First-principles data

SrCd2TeO6 [R-3] by MACE-MPA-0+D3(BJ) (machine-learned potential) → cell volume (hexagonal axes, Z = 3) 425.1 Å³
SbTiO3 [P4mm] by rSCAN → conventional cell volume 65.76 Å³, number of formula units Z 1